| crystal | symmetry | theory | result |
|---|---|---|---|
| EuNi6S8 | R-3 | r2SCAN | mean Bader charge on europium atoms 1.63 e; mean Bader charge on nickel atoms 0.63 e; mean Bader charge on sulfur atoms -0.68 e |
| ScCoRuAl | F-43m | r2SCAN | mean Bader charge on scandium atoms 1.49 e; mean Bader charge on cobalt atoms -0.95 e; mean Bader charge on ruthenium atoms -2.07 e; mean Bader charge on aluminum atoms 1.53 e |
| TlPtIO6 | P312, No. 149 | r2SCAN | mean Bader charge on thallium atoms 0.90 e; mean Bader charge on platinum atoms 1.66 e; mean Bader charge on iodine atoms 3.43 e; mean Bader charge on oxygen atoms -1.00 e |
| Y3Rh2 | I4/mcm, No. 140 | r2SCAN | mean Bader charge on yttrium atoms 1.49 e; mean Bader charge on rhodium atoms -2.24 e |
| Ba2CuAgN | P21/m, No. 11 | r²SCAN+rVV10 | mean Bader charge on barium atoms 1.27 e; mean Bader charge on copper atoms -0.10 e; mean Bader charge on silver atoms -0.82 e; mean Bader charge on nitrogen atoms -1.62 e |
| SrAg2Te2 | C2/c, No. 15 | r²SCAN+rVV10 | mean Bader charge on silver atoms 0.14 e; mean Bader charge on strontium atoms 1.48 e; mean Bader charge on tellurium atoms -0.89 e |
| Y4NSe2S | P2/m, No. 10 | r2SCAN | mean Bader charge on yttrium atoms 1.72 e; mean Bader charge on nitrogen atoms -2.12 e; mean Bader charge on selenium atoms -1.51 e; mean Bader charge on sulfur atoms -1.75 e |
| AuSn3 | I-42m, No. 121 | r2SCAN | mean Bader charge on gold atoms -0.95 e; mean Bader charge on tin atoms 0.32 e |
| SrPt2Sn4 | Pnma, No. 62 | r2SCAN | mean Bader charge on strontium atoms 1.35 e; mean Bader charge on platinum atoms -1.35 e; mean Bader charge on tin atoms 0.34 e |
| SrCuScSeS2 | Cmcm, No. 63 | r2SCAN | mean Bader charge on strontium atoms 1.54 e; mean Bader charge on copper atoms 0.36 e; mean Bader charge on scandium atoms 1.84 e; mean Bader charge on selenium atoms -1.17 e; mean Bader charge on sulfur atoms -1.28 e |
| MgRhPdCu | F-43m, No. 216 | r2SCAN | mean Bader charge on magnesium atoms 1.59 e; mean Bader charge on rhodium atoms -0.85 e; mean Bader charge on palladium atoms -0.82 e; mean Bader charge on copper atoms 0.08 e |
| CeNiGe | P63/mmc | r2SCAN | mean Bader charge on cerium atoms 1.50 e; mean Bader charge on nickel atoms -0.56 e; mean Bader charge on germanium atoms -0.94 e |
| PtGeSe3 | C2/m, No. 12 | r²SCAN+rVV10 | mean Bader charge on platinum atoms 0.03 e; mean Bader charge on germanium atoms 0.97 e; mean Bader charge on selenium atoms -0.33 e |
| MgSe2 | C2/m, No. 12 | r²SCAN+rVV10 | mean Bader charge on magnesium atoms 1.67 e; mean Bader charge on selenium atoms -0.83 e |
| Pb2Bi2Se5 | P-3m1, No. 164 | r²SCAN+rVV10 | mean Bader charge on lead atoms 0.94 e; mean Bader charge on bismuth atoms 1.11 e; mean Bader charge on selenium atoms -0.82 e |
| Na3AcS3 | R-3, No. 148 | r²SCAN+rVV10 | mean Bader charge on sodium atoms 0.84 e; mean Bader charge on actinium atoms 2.06 e; mean Bader charge on sulfur atoms -1.52 e |
| Ta3Mn8Zn | P3m1, No. 156 | r2SCAN | mean Bader charge on tantalum atoms 0.66 e; mean Bader charge on manganese atoms -0.24 e; mean Bader charge on zinc atoms -0.04 e |
| C8H11Br3Ti | P-1, No. 2 | r²SCAN+rVV10 | mean Bader charge on titanium atoms 1.83 e; mean Bader charge on carbon atoms -0.10 e; mean Bader charge on hydrogen atoms 0.05 e; mean Bader charge on bromine atoms -0.54 e |
| GaAsS4 | P21/c, No. 14 | r²SCAN+rVV10 | mean Bader charge on gallium atoms 1.31 e; mean Bader charge on arsenic atoms 1.17 e; mean Bader charge on sulfur atoms -0.62 e |
| Gd3WO6(BO3) | P63, No. 173 | r2SCAN | mean Bader charge on gadolinium atoms 2.24 e; mean Bader charge on tungsten atoms 3.11 e; mean Bader charge on boron atoms 2.40 e; mean Bader charge on oxygen atoms -1.36 e |
| Sr2Au6AlSi | R-3m | r2SCAN | mean Bader charge on strontium atoms 1.50 e; mean Bader charge on gold atoms -1.02 e; mean Bader charge on aluminum atoms 1.98 e; mean Bader charge on silicon atoms 1.15 e |
| Rh2Al | Pnma, No. 62 | r2SCAN | mean Bader charge on rhodium atoms -1.03 e; mean Bader charge on aluminum atoms 2.06 e |
| ScRuIrAl | F-43m | r2SCAN | mean Bader charge on scandium atoms 1.57 e; mean Bader charge on ruthenium atoms -1.29 e; mean Bader charge on iridium atoms -2.20 e; mean Bader charge on aluminum atoms 1.93 e |
| RbLiMnTe2 | I-4m2 | r²SCAN+rVV10 | mean Bader charge on rubidium atoms 0.81 e; mean Bader charge on lithium atoms 0.87 e; mean Bader charge on manganese atoms 0.88 e; mean Bader charge on tellurium atoms -1.28 e |